compound	symmetry	case	theory	remark	result
Sr2MnAlTe5	Cmc21	-	r2SCAN+rVV10	-	stiffness matrix element C11 68.5 GPa; stiffness matrix element C12 19.8 GPa; stiffness matrix element C13 19.0 GPa; stiffness matrix element C22 25.7 GPa; stiffness matrix element C23 18.3 GPa; stiffness matrix element C33 41.9 GPa
TiW2Si2C5	R3m	-	optB86b-vdW	-	computed E_gap 0.00 eV
InZnHgCuTe4	I-4	temperature: 300	Boltzmann equation in r2SCAN	-	directionally averaged lattice thermal conductivity κ_L at 300 K from the r2SCAN phonon BTE 2.45 W/m·K; lattice thermal conductivity along the least conductive direction at 300 K (BTE, r2SCAN) 2.24 W/m·K; r2SCAN Boltzmann-transport lattice thermal conductivity anisotropy (highest/lowest direction) at 300 K 1.14; r2SCAN Boltzmann-equation mean phonon linewidth relative to frequency at 300 K 2.08 %; off-diagonal share of the lattice thermal conductivity at 300 K from r2SCAN Boltzmann transport 3.25 %
Cr5ZnSe8	F-43m	-	DFT-r2SCAN	without LO-TO splitting	highest Γ-point phonon frequency 282 cm^-1